crystal & symmetry & functional & lowest optical phonon at the zone centre (negative if imaginary) [cm⁻¹] & resistivity from phonons at 300 K (in the basal plane) [μΩ cm] & resistivity from phonons at 300 K (along c) [μΩ cm] & electrons' mean free path at 300 K [nm] \\
\hline
TaVMoP3 & #174 & PBEsol & 174.4 & 22.45 & 16.59 & 8.152 \\